Computed values

At the r²SCAN level, tetragonal Ba2La2N10TiZr3 (#107) shows a cell volume V of 569.2 Å³ and a number of atoms in the cell of 36.

At the BEEF-vdW level, trigonal ordered VI0.25Br1.75 (#156) (remark: not the ground state) shows a cell volume V of 350.3 Å³, a number of atoms in the cell of 12 and a volume per atom of 29.19 Å³.

At the GGA-PBE level, orthorhombic MgPb (#51) shows a cell volume V of 107.4 Å³ and a number of formula units Z of 2.

According to r2SCAN+rVV10, orthorhombic F2NNb (#33) has a cell volume V of 233.8 Å³ and a number of formula units Z of 4.

According to r²SCAN, MgGeP2 (I-42d) has a cell volume V of 352.8 Å³ and a number of formula units Z of 4.

According to GGA-PBEsol, orthorhombic CaPtSr (#62) has a cell volume V of 328.3 Å³ and a number of formula units Z of 4.

According to r2SCAN+rVV10, tetragonal BrTe2 (#129) has a cell volume V of 205.0 Å³ and a number of formula units Z of 2.

According to MACE-MPA-0 (machine-learned potential), monoclinic La4O3Te3 (#10) has a cell volume V of 256.8 Å³ and a number of formula units Z of 1.

At the GGA-PBEsol level, monoclinic Ge2S3SeSn2 (#6) shows a cell volume V of 176.3 Å³, a number of atoms in the cell of 8 and a volume per atom of 22.04 Å³.

According to r²SCAN, rhombohedral Al2O4Pt5 (#160) has a cell volume V (hexagonal axes) of 394.3 Å³ and a number of formula units Z of 3.

According to MACE-MPA-0 (machine-learned potential), PtLi2In (P4/mmm) has a cell volume V of 64.56 Å³, a number of atoms in the cell of 4 and a volume per atom of 16.14 Å³.

At the PET-OMAD-S (machine-learned potential) level, trigonal Ga4In2P3Sb3 (#156) shows a cell volume V of 310.8 Å³ and a number of formula units Z of 1.